We ran HSE06 with spin–orbit coupling on negative charge carriers (e⁻) in B2 TiOs and found that its Seebeck coefficient at 300 K and a carrier concentration of 1e+18 cm⁻³ is -1 μV K⁻¹, its Seebeck coefficient at 300 K and a carrier concentration of 1e+19 cm⁻³ is -1 μV K⁻¹, its Seebeck coefficient at 300 K and a carrier concentration of 1e+20 cm⁻³ is -1 μV K⁻¹ and its Seebeck coefficient at 300 K and a carrier concentration of 1e+21 cm⁻³ is -1 μV K⁻¹.
When hole transport in barium tungsten nitride BaWN3 (space group C2/m, #12) is calculated with HSE06 with spin–orbit coupling, the Seebeck coefficient at 300 K and a carrier concentration of 1e+18 cm⁻³ is 695 μV K⁻¹, the Seebeck coefficient at 300 K and a carrier concentration of 1e+19 cm⁻³ is 497 μV K⁻¹, the Seebeck coefficient at 300 K and a carrier concentration of 1e+20 cm⁻³ is 307 μV K⁻¹ and the Seebeck coefficient at 300 K and a carrier concentration of 1e+21 cm⁻³ is 150 μV K⁻¹.
When negative charge carriers (e⁻) in K3VO(CO3)(O2)2 (space group Cm, #8) is calculated with HSE06 with spin–orbit coupling (remark: The electrons are so heavy that they may hop rather than move in bands, which the calculation assumes), the Seebeck coefficient at 300 K and a carrier concentration of 1e+18 cm⁻³ is -742 μV K⁻¹, the Seebeck coefficient at 300 K and a carrier concentration of 1e+19 cm⁻³ is -544 μV K⁻¹, the Seebeck coefficient at 300 K and a carrier concentration of 1e+20 cm⁻³ is -346 μV K⁻¹ and the Seebeck coefficient at 300 K and a carrier concentration of 1e+21 cm⁻³ is -150 μV K⁻¹.
When electrons in Ba2CaWO6 (space group Fm-3m) is calculated with r2SCAN with spin–orbit coupling, the Seebeck coefficient at 300 K and a carrier concentration of 1e+18 cm⁻³ is -602 μV K⁻¹, the Seebeck coefficient at 300 K and a carrier concentration of 1e+19 cm⁻³ is -405 μV K⁻¹, the Seebeck coefficient at 300 K and a carrier concentration of 1e+20 cm⁻³ is -214 μV K⁻¹ and the Seebeck coefficient at 300 K and a carrier concentration of 1e+21 cm⁻³ is -73 μV K⁻¹.
We ran HSE06 with spin–orbit coupling on hole transport in BiSbTe3 (space group P2/m, #10) and found that its Seebeck coefficient at 300 K and a carrier concentration of 1e+18 cm⁻³ is 245 μV K⁻¹, its Seebeck coefficient at 300 K and a carrier concentration of 1e+19 cm⁻³ is 262 μV K⁻¹ and its Seebeck coefficient at 300 K and a carrier concentration of 1e+20 cm⁻³ is 109 μV K⁻¹.
When hole transport in strontium azide (space group Fddd, #70) is calculated with r2SCAN with spin–orbit coupling (remark: The holes are so heavy that they may hop rather than move in bands, which the calculation assumes), the Seebeck coefficient at 300 K and a carrier concentration of 1e+18 cm⁻³ is 788 μV K⁻¹, the Seebeck coefficient at 300 K and a carrier concentration of 1e+19 cm⁻³ is 590 μV K⁻¹, the Seebeck coefficient at 300 K and a carrier concentration of 1e+20 cm⁻³ is 391 μV K⁻¹ and the Seebeck coefficient at 300 K and a carrier concentration of 1e+21 cm⁻³ is 192 μV K⁻¹.
We ran HSE06 with spin–orbit coupling on hole transport in potassium monophosphide (space group P2_12_12_1, #19) and found that its Seebeck coefficient at 300 K and a carrier concentration of 1e+18 cm⁻³ is 563 μV K⁻¹, its Seebeck coefficient at 300 K and a carrier concentration of 1e+19 cm⁻³ is 366 μV K⁻¹, its Seebeck coefficient at 300 K and a carrier concentration of 1e+20 cm⁻³ is 180 μV K⁻¹ and its Seebeck coefficient at 300 K and a carrier concentration of 1e+21 cm⁻³ is 63 μV K⁻¹.
We ran r2SCAN with spin–orbit coupling on negative charge carriers (e⁻) in ZnC8O4F4·4H2O (space group P-1, #2) (remark: The electrons are so heavy that they may hop rather than move in bands, which the calculation assumes) and found that its Seebeck coefficient at 300 K and a carrier concentration of 1e+18 cm⁻³ is -682 μV K⁻¹, its Seebeck coefficient at 300 K and a carrier concentration of 1e+19 cm⁻³ is -484 μV K⁻¹, its Seebeck coefficient at 300 K and a carrier concentration of 1e+20 cm⁻³ is -287 μV K⁻¹ and its Seebeck coefficient at 300 K and a carrier concentration of 1e+21 cm⁻³ is -100 μV K⁻¹.